DFT results

monoclinic Al4GaIn3SbAs7 (space group Pm), +1.2% biaxial strain parallel to (100) by HSE => first-shell As bond distance (max.) 2.654 Å, strain component in the direction normal to (100) -0.919 %